Sc$_{3}$Cu$_{2}$Be$_{13}$ in No. 191 / GGA-PBE / unit cell volume: 196.4 Å³ / number of formula units Z: 1
Mg2Sc2AlGaO8 in Pm / SevenNet-l3i5 (machine-learned potential) / unit cell volume: 158.6 Å³ / number of formula units Z: 1
SmMn$_{2}$AlAs in No. 107 / SevenNet-0 (machine-learned potential) / unit cell volume (Z = 2): 171.1 Å³
GeZrO$_{3}$ in No. 221 / RPBE / unit cell volume: 71.92 Å³ / number of atoms in the cell: 5 / volume per atom: 14.38 Å³
Ca2PdCuP2 in Amm2 / GGA-PBEsol / unit cell volume (Z = 2): 225.2 Å³
ZrWN$_{2}$ in No. 187 / GGA-PBE / unit cell volume: 44.19 Å³ / number of formula units Z: 1 / volume per atom: 11.05 Å³
C$_{7}$Si in No. 156 / GGA-PBEsol / unit cell volume (8 atoms): 54.10 Å³
Pb6CdSnTe8 in P2/m / SevenNet-0 (machine-learned potential) / unit cell volume (16 atoms): 547.2 Å³
PtAu$_{2}$Zn$_{2}$ in No. 65 / r2SCAN meta-GGA / unit cell volume: 158.4 Å³ / number of formula units Z: 2
full-Heusler Ni$_{2}$MnSn / AM05 / unit cell volume (Z = 4): 211.4 Å³
Cu$_{2}$NiO$_{3}$ in No. 59 / r2SCAN meta-GGA (remark: not the ground state) / unit cell volume (12 atoms): 117.4 Å³ / volume per atom: 9.787 Å³
Sn$_{2}$Ge$_{9}$Si in No. 156 / PET-MAD-S 1.6 (machine-learned potential) / unit cell volume: 296.5 Å³ / number of formula units Z: 1 / volume per atom: 24.70 Å³
Ta$_{4}$Nb$_{5}$ in No. 164 / GGA-PBEsol / unit cell volume: 158.2 Å³ / number of formula units Z: 1
CaDy$_{3}$Ni$_{6}$P$_{6}$O$_{2}$ in No. 99 / r2SCAN meta-GGA / unit cell volume (Z = 1): 257.0 Å³ / volume per atom: 14.28 Å³
TiFeP in Pnma / r2SCAN meta-GGA / unit cell volume: 150.8 Å³ / number of atoms in the cell: 12
WRu3 in P4/mmm / GGA-PBEsol / unit cell volume: 55.92 Å³ / number of atoms in the cell: 4
RbAlGe$_{2}$O$_{6}$ in No. 5 / r2SCAN+rVV10 / unit cell volume (40 atoms): 675.2 Å³
beryllium phosphide in No. 122 / BEEF-vdW / unit cell volume: 262.6 Å³ / number of atoms in the cell: 20
PdAu in No. 227 / r2SCAN meta-GGA / unit cell volume (Z = 16): 519.5 Å³
BeAlB in F-43m / r2SCAN meta-GGA / unit cell volume (12 atoms): 121.3 Å³
Cd$_{2}$MgZnTe$_{4}$ in No. 111 / PET-OMAD-S+D3(BJ) (machine-learned potential) / unit cell volume: 249.2 Å³ / number of formula units Z: 1 / volume per atom: 31.15 Å³
YMnTl in No. 189 / r2SCAN meta-GGA / unit cell volume (Z = 3): 214.2 Å³ / volume per atom: 23.80 Å³
Pb2Sn2Se2TeS in Cm / HSE06 hybrid DFT / unit cell volume: 467.0 Å³ / number of formula units Z: 2
Rb3Co2O5 in Pm / r2SCAN+U / unit cell volume: 386.4 Å³ / number of atoms in the cell: 20